Calculated properties

Compound, Space group, Functional, Result
IrMgRhZr, F-43m, r2SCAN meta-GGA, frequency of the lowest Γ-point optical mode (negative values denote imaginary frequencies) 156.4 1/cm; electron-phonon coupling constant λ 0.052; electron mean free path (EMFP) at 300 K 47.49 nm
LiLaNpO5, C2/c, r²SCAN+U, maximum local spin magnetic moment μ_spin within a sphere 0.99 μ_B; mean spin splitting ⟨ΔEs⟩ of the filled bands (topmost 1 eV) 0.025 eV; avg. spin splitting (CBM to CBM + 1 eV) 0.016 eV; energy of the lowest competing magnetic order relative to the lowest altermagnetic order -0.1 meV per magnetic atom
LaY4Mg5, P4/mmm, r2SCAN meta-GGA, La atomic magnetic moment μ(La) -0.11 μ_B
Ca2LaPt2, P21/m, r2SCAN meta-GGA, B0 54 GPa